Computed values

MnZrScSi2 in C2/m by r2SCAN meta-GGA → Fermi-level density of states 0.38 per eV per atom